compound	space group	method	remark	bulk over shear modulus	longitudinal sound speed [km/s]	transverse sound speed [km/s]	mean sound speed [km/s]	Debye temperature [K]	minimum lattice thermal conductivity [W/(m K)]
Ni₇Hf₃Si₄	C2/m, No. 12	DFT-r2SCAN	metallic, and in good metals electrons carry most of the heat	1.99	5.82	3.19	3.55	450	1.2
Ag₂TeS₃	Cc, No. 9	DFT-r2SCAN	-	2.54	2.96	1.50	1.68	175	0.40
AlGa₂Pt₂PdZr₃	Amm2, No. 38	DFT-r2SCAN	metallic, and in good metals electrons carry most of the heat	2.25	5.12	2.70	3.02	346	0.87
Ni₂LaSrGe₄	Amm2, No. 38	DFT-r2SCAN	metallic, and in good metals electrons carry most of the heat	1.74	4.82	2.75	3.06	338	0.79